Simulation summary

Within LDA, TiVHf2S8 (space group P-3m1, #164) is found to have a magnetic moment of 0.08 Bohr magnetons per atom.
CuInS2 (space group Pna21, #33) (300 K) was studied in r²SCAN, where its lattice thermal conductivity along the a axis equals 7.6 W/(m·K), its lattice thermal conductivity κl in the b direction equals 7.7 W/(m·K) and its LTC along the c-axis equals 9.1 W/(m·K). Experimentally, CuInS2 (chalcopyrite, I-42d) has a thermal conductivity of 0.037 W/(cm K).